Calculations on Ta2Se (C2/m) with r2SCAN yield a density of 12.65 g/cm³, an energy above competing phases of 163 meV/atom, a cohesive energy of 6.51 eV/atom and a states at Fermi level of 0.49 per eV per atom.
With r2SCAN, we obtain for trigonal BaMgPd₂Zn₂ (P3̄m1, trigonal) a plasma frequency of 4.92 eV, a rms Fermi velocity of 6.79 ×10⁵ m/s, a resistivity times mean free path of 14.5 ×10⁻¹⁶ Ω m², a lowest plasma frequency of 3.34 eV, a highest plasma frequency of 5.54 eV and a resistivity times mean free path along best axis of 11.9 ×10⁻¹⁶ Ω m².